## Al₂₃B₅₀ in P1̄
r2SCAN results
energy of formation: -0.1 eV per atom

## PX-phase TiPbO₃, [001] axis strained uniaxially by -3.6%
r2SCAN results
energy relative to the unstrained cell: 10.02 meV/atom
uniaxial stress, positive in tension: -5.875 GPa

## Pd2TiIn in Fm-3m
BEEF-vdW, with its ensemble's spread results
energy of formation: -0.5 eV per atom

## MgV2O4 in P-1
r²SCAN+U results
elastic constant (C45): -3.1 GPa
elastic constant (C46): 3.7 GPa
elastic constant (C56): 2.7 GPa